Calculated properties

## CoNi<sub>2</sub> in P-3m1
DFT-r2SCAN results
cell volume: 95.31 Å³
number of formula units Z: 3

## AgAl in R-3m
DFT-PBEsol results
cell volume (hexagonal axes): 97.25 Å³
number of atoms in the cell: 6
volume per atom: 16.21 Å³

## CuAgAl in Pmmm
DFT-PBE results
cell volume: 55.38 Å³
number of formula units Z: 1

## Ga<sub>3</sub>AlPBiAs<sub>2</sub> in Pm
PET-MAD-S 1.6 (machine-learned potential) results
cell volume (8 atoms): 193.4 Å³

## La<sub>2</sub>Ag<sub>4</sub>ZnGa in R-3m
DFT (LDA) results
cell volume (hexagonal axes): 495.0 Å³
number of formula units Z: 3

## Ba<sub>8</sub>Hf<sub>6</sub>O<sub>19</sub> in P4/mmm
DFT-r2SCAN results
cell volume (Z = 1): 525.4 Å³

## FeMnNi<sub>3</sub> in Imm2
DFT-PBEsol results
cell volume: 107.7 Å³
number of atoms in the cell: 10

## B2 WMo in Pm-3m
DFT (LDA) results
cell volume (2 atoms): 30.42 Å³

## Fe<sub>2</sub>SiGe<sub>7</sub>As<sub>3</sub>P<sub>5</sub> in P1
DFT-r2SCAN results
cell volume (18 atoms): 321.9 Å³
volume per atom: 17.88 Å³

## Ba<sub>3</sub>Nb<sub>2</sub>Mo<sub>2</sub>O<sub>12</sub> in R-3m
DFT-PBEsol results
cell volume (hexagonal axes): 1531 Å³
number of atoms in the cell: 114

## Zn<sub>4</sub>Cr<sub>3</sub>P<sub>8</sub>O<sub>28</sub>Se in P1
r²SCAN+U results
cell volume (Z = 1): 510.0 Å³

## Y<sub>4</sub>CoCuPd in P2/m
DFT-PBEsol results
cell volume (Z = 2): 306.0 Å³